Simulation summary

r²SCAN with HSE06 band edges run on Zn3InGaO6 [R3m], Zn vacancy (V_Zn), 3a (0, 0, 0.12), allowed μi giving the lowest defect ΔHf finished: E_f(q = +4, EF = E_VBM) = 3.09 eV, E_f(q = +2, EF = E_VBM) = 3.03 eV, E_f(q = +1, EF = E_VBM) = 3.77 eV